Compound; Space group; Theory; Threshold energy hν for an absorption coefficient of 5 per μm (insulator, DMFT) [eV]; Solar-weighted absorptance of the 200-nm-thick insulator film from dynamical mean-field theory [%]; Optical absorption coefficient α at λ = 633 nm (DMFT) [per μm]; DMFT-calculated reflectivity R at λ = 633 nm [%]; Calculated paramagnetic bandgap E_g in the dynamical mean-field theory optics calculation [eV]
Nb2V4O9; Pbcn; r²SCAN+DMFT at 600 K with no U on the anions; 1.8; 47; 6.6; 21; 1.5